Calculated properties

At the r2SCAN level, RbBaZnF6 in Imma shows a maximum local spin magnetic moment μ_spin within a sphere of 0.29 μB, a splitting between spin-up and spin-down bands averaged over the top 1 eV of filled states of 0.004 eV, a splitting between spin-up and spin-down bands averaged over the bottom 1 eV of empty states of 0.015 eV and an energy of the lowest competing magnetic order relative to the lowest altermagnetic order of 0.5 meV per magnetic atom. At the r2SCAN level, NbP4O12 in C2/c shows an average Bader volume of Nb of 10.5 Å3, an average Bader volume of P of 2.9 Å3 and an average Bader volume of O of 16.3 Å3. At the r²SCAN+rVV10 level, Cs3DyY2S6 in C2/m shows a volume per atom of 28.6 Å^3/atom. At the r2SCAN level, Ta3GeB in Cmcm shows a Fermi-level DOS projected onto Ta 5d orbitals (per eV per Ta atom) of 0.36, a Fermi-level DOS projected onto Ge 4s orbitals (per eV per Ge atom) of 0.003, a Fermi-level DOS projected onto Ge 4p orbitals (per eV per Ge atom) of 0.060 and a Fermi-level DOS projected onto B 2p orbitals (per eV per B atom) of 0.076. In experiments on Tl2SeO4 (Pnma), the formation enthalpy is -635.8 kJ/mol (298.15 K, solubility measurements). At the revPBE level, beta-K2SO4-type thallium selenate (remark: it relaxed far from the starting structure) shows a heat of formation of -0.77 eV atom⁻¹. According to r2SCAN, ZrTiPd2 in P21/m has a heat of formation of -0.59 eV atom⁻¹. According to PBEsol, CdZr3S in Cmcm (remark: without LO-TO splitting) has a maximum zone-center phonon frequency (no LO-TO splitting) of 439 1/cm. At the r2SCAN level, CaAgZn in Imm2 shows a volume per atom of 21.9 Å^3/atom.